DFT (r2SCAN) gives orthorhombic ScNiGa4 (space group Cmcm) a PDOS(EF) of scandium 3d orbitals per eV per atom of Sc of 0.55, a PDOS(EF) of nickel 3d orbitals per eV per atom of Ni of 0.27, a PDOS(EF) of gallium 4s orbitals per eV per atom of Ga of 0.043 and a PDOS(EF) of gallium 4p orbitals per eV per atom of Ga of 0.17.
r²SCAN+rVV10 gives trigonal BiIrS2 (space group P3m1) a mean atomic volume of 21 Å3/atom.
DFT (r2SCAN) predicts that rhombohedral Na3InF6 (space group R-3) has a distance to the convex hull of 9 meV/atom, a cohesive energy Ec of 4.03 eV atom⁻¹ and a theoretical density of 3.52 g/cc.
DFT (r2SCAN) predicts that orthorhombic HfNb5 (space group Cmmm) has a CIELAB lightness L* of 78, a redness (a*) of 5, a CIELAB b* of 2 and a chroma C* of 5.
DFT (r2SCAN) gives largely disordered MoSr on amorphous ZrO2 with 2 O/nm² between them (remark: a learned potential made the glass) a vacuum WF of the gate electrode with the dielectric removed of 2.833 eV and an unrelaxed Wad of 3.437 J m-2.
r²SCAN+rVV10 with HSE06 band edges predicts that a CaI2(0001)/Ga2Te5(100) junction has a valence band lineup (film measured from the substrate) of -1.05 eV and a conduction band lineup (film measured from the substrate) of 1.73 eV.
r²SCAN+rVV10 predicts that CaAl6(SO4)4(OH)12 (space group R-3m) has an E_exf per unit area of 52.3 meV/Å^2, an exfoliation energy E_exf of 43 meV/atom, an exfoliation energy E_exf with the layer frozen at its bulk geometry of 79.0 meV/Å^2 and an ionisation energy of the monolayer of 9.07 eV.
When CuNb2O6 (phase not stated) is measured, the density is 5.6 g/cm³. DFT (r2SCAN) predicts that alpha-CuNb2O6 has a distance to the convex hull of 2 meV/atom, a cohesive energy Ec of 6.17 eV atom⁻¹ and a theoretical density of 5.58 g/cc.
DFT (r2SCAN) predicts that monoclinic PdAuF4 (space group C2/c) has a net magnetization of 0.0 μ_B/atom.
r²SCAN+SOC gives electrons in CaPdF6 (space group R-3) (remark: The electrons are so heavy that they may hop rather than move in bands, which the calculation assumes) a Seebeck coefficient at 900 K and a carrier concentration of 1e+18 cm⁻³ of -885 μV/K, a Seebeck coefficient at 900 K and a carrier concentration of 1e+19 cm⁻³ of -686 μV/K, a Seebeck coefficient at 900 K and a carrier concentration of 1e+20 cm⁻³ of -488 μV/K and a Seebeck coefficient at 900 K and a carrier concentration of 1e+21 cm⁻³ of -288 μV/K.
DFT (r2SCAN) gives tetragonal FeCoCu2Be3 (space group I4mm) a decomposition energy (negative if stable) of 47 meV/atom and a DOS at EF of 0.31 per eV per atom.
DFT (r2SCAN) predicts that trigonal LiBaRh2As2 (space group P-3m1) has a CIELAB lightness L* of 75, a redness (a*) of -4, a CIELAB b* of 11 and a chroma C* of 12.
HSE06@PBE gives CuAu-ordered GaAlAs2 (space group P-4m2) (at 2 GPa) a calculated Eg of 1.9 eV.
WC gives trigonal Na2CdSTe (space group P3m1) a harmonic mean of the directional hole effective masses of 0.301 m_0.
DFT (r2SCAN) gives TaNb14Ga (space group P4/mmm) a ⟨ε2^inter⟩ (800–2500 nm) of 54.
DFT (r2SCAN) predicts that TaNb2V (space group P4/mmm) has a theoretical density of 10.1 g/cc.